Fr2RhF5 [P4/mmm]; DFT-LDA; magnetic moment 0.14 μB/formula unit
Ca4SiAs [I4mm]; r2SCAN+rVV10 (remark: the magnetic order is undecided); magnetic moment 1.00 μB/formula unit
TlScVCl6 [P-31c]; r2SCAN+U+rVV10; magnetic moment 0.00 μB/formula unit
CuSn [Cmcm]; DFT (r2SCAN); magnetic moment 0.00 μB/formula unit
Fe2As2O7 [C2/m]; PBE+U; magnetic moment 0.00 μB/formula unit
Fe3Ru3Ag [P6/mmm]; DFT (r2SCAN); magnetic moment 0.00 μB/formula unit
LaIr2P2 [P4/nmm]; DFT (r2SCAN); magnetic moment 0.00 μB/formula unit
Pr2Zr2O5S2 [I4/mmm]; DFT (r2SCAN) (remark: another spin order may be lower); magnetic moment 4.00 μB/formula unit
lithium ozonide [Cmcm]; DFT (r2SCAN); magnetic moment 0.00 μB/formula unit
CeB2C2 [P4/mbm]; DFT (r2SCAN); magnetic moment 0.00 μB/formula unit
V3WFe2 [Cmmm]; DFT (r2SCAN); magnetic moment 1.52 μB/formula unit
PdSeS [P212121]; vdW-DF3-opt2; magnetic moment 0.00 μB/formula unit
manganese(III) oxide [Cc]; r2SCAN+U; magnetic moment 8.0 μB/formula unit
EuCo4P3 [P4/mmm]; PBEsol+SOC (remark: another spin order may be lower); magnetic moment 6.81 μB/formula unit
In2GeCl6 [Fm-3m]; r2SCAN+rVV10; magnetic moment 0.00 μB/formula unit
Co2Cu7Sn3 [Imm2]; HISS (remark: another spin order may be lower); magnetic moment 3.86 μB/formula unit